{"formula": "Hf2N2O", "sg": "I4/mmm, #139", "xc": "GGA-PBEsol", "remark": "doubtful: it relaxed to a cell whose proportions differ from the given one's by over 8%", "unit cell volume [Å³]": 170.1, "number of formula units Z": 2}
{"formula": "Mo3Ru3Ge2Si", "sg": "P-6", "xc": "GGA-PBEsol", "unit cell volume (Z = 1) [Å³]": 129.1}
{"formula": "AlInN2", "sg": "Cm, #8", "xc": "SevenNet-l3i5+D3(BJ) (machine-learned potential)", "unit cell volume [Å³]": 207.8, "number of formula units Z": 4}
{"formula": "NbRhCo4", "sg": "F-43m, #216", "xc": "HSE", "unit cell volume (Z = 4) [Å³]": 308.6}
{"formula": "TaRuNiPt", "sg": "Pmmm", "xc": "GGA-PBEsol", "unit cell volume (4 atoms) [Å³]": 55.47}
{"formula": "rock-salt VC", "sg": "Fm-3m", "xc": "revPBE", "unit cell volume [Å³]": 73.09, "number of atoms in the cell": 8}
{"formula": "Ca2AsVO6", "sg": "I4/m, #87", "xc": "GGA-PBE", "unit cell volume (20 atoms) [Å³]": 221.3, "volume per atom [Å³]": 11.06}
{"formula": "Mg2Hg3S4Se", "sg": "Imm2, #44", "xc": "r²SCAN", "unit cell volume [Å³]": 506.3, "number of atoms in the cell": 20}